Calculated properties

V2FeAg2RbO8 in P-3 by r²SCAN+U → V–O nearest-neighbor distance 1.66 angstrom, Fe–O nearest-neighbor distance 2.01 angstrom, Ag–O nearest-neighbor distance 2.32 angstrom, Rb–O nearest-neighbor distance 3.03 angstrom
PbGeSiN4 in Imma by PBEsol → frequency of the lowest Γ-point optical mode (negative values denote imaginary frequencies) 40.90 cm^-1, average lattice thermal conductivity of the isotopically pure crystal at 300 K 6.823 W m⁻¹ K⁻¹
low cordierite Al4Mg2Si5O18, 600 K by r2SCAN → phonon frequency below which 50% of the heat is carried for a grain size of 100 nm 76 cm^-1, phonon frequency below which 90% of the heat is carried for a grain size of 100 nm 312 cm^-1
I41/a CaWO4(112) on P-6m2 GaSe(0001) by r²SCAN+rVV10 → separation work 0.28 J/m2, d_min (film–substrate) 2.91 angstrom, interface dipole (ID) 0.03 eV
BeHgS2 in P-4m2 by r2SCAN → energy offset between the first and second valence bands 0.00 eV
β-AlGaO3/β-Ga2O3 heterojunction, strained to β-AlGaO3 (001) by a dielectric-dependent hybrid+SOC → conduction band offset (β-Ga2O3 relative to β-AlGaO3) -0.994 eV, calculated band gap E_g of β-AlGaO3 6.349 eV, calculated band gap E_g of β-Ga2O3 5.256 eV
LaCa3Se4 in I4/mmm by r²SCAN+rVV10 → volume-normalized absorption cross section of a small nanosphere in water (400–700 nm) 2.7 μm²/μm³, volume-normalized absorption cross section of a small nanosphere in water (700–1350 nm) 22 μm²/μm³
Bi7O5F11 in C2 by r²SCAN shifted to the HSE06 gap+SOC → zero-frequency electronic refractive index 2.03, high-frequency dielectric constant 4.11, refractive index at a wavelength of 589 nm 2.08, birefringence in the long-wavelength limit 0.106, birefringence value (Δn) at λ = 589 nm 0.125, Abbe number (ν_d) 26
Pu2CrBa3O9 in P3m1 by r²SCAN+U → formation energy from the elements -3.12 eV per atom
MgGeBi2 in I-42d by PET-OMAD-S (machine-learned potential) (remark: without LO-TO splitting) → highest optical phonon frequency at Γ 225 cm^-1
In0.8125Al0.1875As/Al0.75Ga0.25As0.25Sb0.75 heterojunction, strained to In0.875Al0.125As (001) by HSE06+SOC → conduction band offset (Al0.75Ga0.25As0.25Sb0.75 relative to In0.8125Al0.1875As) 1.05 eV, valence band offset (In0.8125Al0.1875As relative to Al0.75Ga0.25As0.25Sb0.75) -0.284 eV, calculated band gap E_g of In0.8125Al0.1875As 0.676 eV, calculated band gap E_g of Al0.75Ga0.25As0.25Sb0.75 1.44 eV
amorphous InGaZnO4, N on O's site by HSE06 (remark: this method missed its lab check; a learned potential made the glass) → spread (1σ) across sites of the vertical defect level above E_v for charge -1 to 0 0.22 eV
ZrO2 in Pnma, at 600 K by r2SCAN → lattice thermal conductivity (k_L) 7.3 W m⁻¹ K⁻¹, lattice thermal conductivity κ_pure of isotopically pure material 7.3 W m⁻¹ K⁻¹, lattice thermal conductivity of a polycrystal with 100 nm grains 5.3 W m⁻¹ K⁻¹, phononic thermal diffusivity 2.3 mm²/s, volumetric heat capacity at constant volume 3.20 MJ/(m³ K), specific-heat-weighted anharmonic phonon linewidth in percent of frequency 3.6
Zn4MgCa2Ba in R-3m by r2SCAN → Mg–Zn nearest-neighbor distance 2.72 angstrom, Ca–Zn nearest-neighbor distance 2.93 angstrom, Ba–Zn nearest-neighbor distance 3.46 angstrom
IrCs2ClBr5 in I4mm by HSE06 → V/N 35.9 A^3/atom
Mn3As in Cmcm, neutral Mn-site vacancy, Mn-rich growth conditions, 4c site at fractional coordinates (0, 0.81, 0.25) by r2SCAN → energy of formation with atoms fixed at their unrelaxed positions 0.69 eV, ΔM_tot 6.8 μ_B